MnFe3Al2B4 (Cm) by r²SCAN → cell volume per atom 9.0 Å³ per atom
perovskite BaZrS3 (Pnma) by r2SCANh → cell volume per atom 25.1 Å³ per atom
Mn2HfAl (Fm-3m) by r²SCAN → cell volume per atom 15.5 Å³ per atom
ZrTi2TaN4 (P2/m) by r²SCAN → cell volume per atom 10.4 Å³ per atom